We ran DFT (r2SCAN) on Fe2Rh5Pt5 (C2/m) and found that its mean Bader charge (Fe) is 0.93 e, its mean Bader charge (Rh) is 0.02 e and its mean Bader charge (Pt) is -0.40 e.
We ran DFT (r2SCAN) on SrCuScS3 (strontium copper scandium sulfide) (Cmcm, orthorhombic) and found that its mean Bader charge (Sr) is 1.55 e, its mean Bader charge (Cu) is 0.42 e, its mean Bader charge (Sc) is 1.86 e and its mean Bader charge (S) is -1.28 e.
We ran r2SCAN+rVV10 on RbCoTiTe3 (P21/m) and found that its mean Bader charge (Rb) is 0.78 e, its mean Bader charge (Co) is 0.29 e, its mean Bader charge (Ti) is 1.51 e and its mean Bader charge (Te) is -0.86 e.
When intermetallic La4AlSn8 (Pmm2, orthorhombic) is calculated with DFT (r2SCAN), the mean Bader charge (La) is 1.39 e, the mean Bader charge (Al) is 0.93 e and the mean Bader charge (Sn) is -0.81 e.
When V2FeCoP2 (vanadium iron cobalt phosphide) (Pmc2_1, orthorhombic) is calculated with DFT (r2SCAN), the mean Bader charge (V) is 1.19 e, the mean Bader charge (Fe) is 0.01 e, the mean Bader charge (Co) is -0.16 e and the mean Bader charge (P) is -1.11 e.
When intermetallic Ru3RhAl4 (P4/mmm, tetragonal) is calculated with DFT (r2SCAN), the mean Bader charge (Ru) is -2.13 e, the mean Bader charge (Rh) is -1.92 e and the mean Bader charge (Al) is 2.07 e.
When intermetallic YMg2Cu9 (P6_3/mmc, hexagonal) is calculated with DFT (r2SCAN), the mean Bader charge (Y) is 1.71 e, the mean Bader charge (Mg) is 1.55 e and the mean Bader charge (Cu) is -0.54 e.
We ran DFT (r2SCAN) on Sr2RhAgC (strontium rhodium silver carbide) (P4/mmm, tetragonal) and found that its mean Bader charge (Sr) is 1.39 e, its mean Bader charge (Rh) is -0.58 e, its mean Bader charge (Ag) is -0.96 e and its mean Bader charge (C) is -1.23 e.
When RuCoAsO6 (P-31c, trigonal) is calculated with r2SCAN+U, the mean Bader charge (Co) is 1.52 e, the mean Bader charge (Ru) is 2.12 e, the mean Bader charge (As) is 2.85 e and the mean Bader charge (O) is -1.08 e.
We ran DFT (r2SCAN) on SrPdGa (Pnma) and found that its mean Bader charge (Sr) is 1.32 e, its mean Bader charge (Pd) is -1.13 e and its mean Bader charge (Ga) is -0.19 e.
When C18H32O22Y2 (P-1) is calculated with r2SCAN+rVV10, the mean Bader charge (Y) is 2.36 e, the mean Bader charge (H) is 0.43 e, the mean Bader charge (C) is 0.54 e and the mean Bader charge (O) is -1.28 e.
When Zr3CoGe3 (C2/m) is calculated with DFT (r2SCAN), the mean Bader charge (Zr) is 1.43 e, the mean Bader charge (Co) is -0.78 e and the mean Bader charge (Ge) is -1.17 e.
When PdGeTeO6 (P-31c, trigonal) is calculated with DFT (r2SCAN), the mean Bader charge (Pd) is 1.23 e, the mean Bader charge (Ge) is 2.53 e, the mean Bader charge (Te) is 3.41 e and the mean Bader charge (O) is -1.20 e.
We ran r2SCAN+rVV10 on RbTlB2Cl8 (P-3) and found that its mean Bader charge (Rb) is 0.89 e, its mean Bader charge (Tl) is 0.82 e, its mean Bader charge (B) is 2.05 e and its mean Bader charge (Cl) is -0.72 e.
When Mn3AuN (manganese gold nitride) (Pm-3m, cubic) is calculated with DFT (r2SCAN), the mean Bader charge (Mn) is 1.02 e, the mean Bader charge (Au) is -1.42 e and the mean Bader charge (N) is -1.65 e.
When Na2InPuI6 (R3) is calculated with r2SCAN+U, the mean Bader charge (Na) is 0.87 e, the mean Bader charge (In) is 0.67 e, the mean Bader charge (Pu) is 1.81 e and the mean Bader charge (I) is -0.70 e.
We ran DFT (r2SCAN) on tetragonal perovskite SnSrO3 and found that its mean Bader charge (Sr) is 1.63 e, its mean Bader charge (Sn) is 2.60 e and its mean Bader charge (O) is -1.41 e.
We ran DFT (r2SCAN) on W4Ni2C (Fd-3m) and found that its mean Bader charge (W) is 0.71 e, its mean Bader charge (Ni) is -0.51 e and its mean Bader charge (C) is -1.82 e.
We ran r2SCAN+rVV10 on NiTiTe2 (nickel titanium telluride) (Cmce, orthorhombic) and found that its mean Bader charge (Ni) is -0.32 e, its mean Bader charge (Ti) is 1.42 e and its mean Bader charge (Te) is -0.55 e.
When HfCl3 (hafnium chloride) (P6_3/mcm, hexagonal) is calculated with r2SCAN+rVV10, the mean Bader charge (Hf) is 2.01 e and the mean Bader charge (Cl) is -0.67 e.
When C11H10N4O3S2 (P-1, triclinic) is calculated with r2SCAN+rVV10, the mean Bader charge (C) is 0.34 e, the mean Bader charge (H) is 0.07 e, the mean Bader charge (O) is -1.31 e, the mean Bader charge (N) is -1.03 e and the mean Bader charge (S) is 1.79 e.
When intermetallic Sc2Cu6Zn (P-3m1, trigonal) is calculated with DFT (r2SCAN), the mean Bader charge (Sc) is 1.61 e, the mean Bader charge (Cu) is -0.48 e and the mean Bader charge (Zn) is -0.34 e.
When La2WO6 (Pbca) is calculated with DFT (r2SCAN), the mean Bader charge (La) is 2.19 e, the mean Bader charge (W) is 3.09 e and the mean Bader charge (O) is -1.25 e.
When Cr(HSeO3)(SeO3)·2H2O (Pc, monoclinic) is calculated with r2SCAN+U+rVV10, the mean Bader charge (Cr) is 1.94 e, the mean Bader charge (H) is 0.65 e, the mean Bader charge (Se) is 2.10 e and the mean Bader charge (O) is -1.17 e.
We ran r2SCAN+rVV10 on Rb6OsP4 (rubidium osmium phosphide) (P6_3mc, hexagonal) and found that its mean Bader charge (Rb) is 0.71 e, its mean Bader charge (Os) is 0.02 e and its mean Bader charge (P) is -1.07 e.
We ran DFT (r2SCAN) on intermetallic NiPd4Cu4 (I4/mmm, tetragonal) and found that its mean Bader charge (Ni) is 0.23 e, its mean Bader charge (Pd) is -0.25 e and its mean Bader charge (Cu) is 0.20 e.
We ran DFT (r2SCAN) on K5H3F2 (C2/m, monoclinic) and found that its mean Bader charge (K) is 0.82 e, its mean Bader charge (H) is -0.77 e and its mean Bader charge (F) is -0.88 e.
We ran DFT (r2SCAN) on La3Rh7Ge2 (lanthanum rhodium germanide) (R-3m, rhombohedral) and found that its mean Bader charge (La) is 1.45 e, its mean Bader charge (Rh) is -0.69 e and its mean Bader charge (Ge) is 0.23 e.
We ran r2SCAN+rVV10 on C4H6S4 (P2_1/c, monoclinic) and found that its mean Bader charge (C) is -0.36 e, its mean Bader charge (H) is 0.08 e and its mean Bader charge (S) is 0.24 e.
When intermetallic MgWPt6 (Fm-3m, cubic) is calculated with DFT (r2SCAN), the mean Bader charge (Mg) is 1.67 e, the mean Bader charge (W) is 1.33 e and the mean Bader charge (Pt) is -0.50 e.
We ran DFT (r2SCAN) on ZnPt2O6 (zinc platinum oxide) (P-31m, trigonal) and found that its mean Bader charge (Zn) is 1.45 e, its mean Bader charge (Pt) is 1.80 e and its mean Bader charge (O) is -0.84 e.
We ran DFT (r2SCAN) on YRuRh2C (yttrium ruthenium rhodium carbide) (P4/mmm, tetragonal) and found that its mean Bader charge (Y) is 1.71 e, its mean Bader charge (Ru) is -0.17 e, its mean Bader charge (Rh) is -0.33 e and its mean Bader charge (C) is -0.89 e.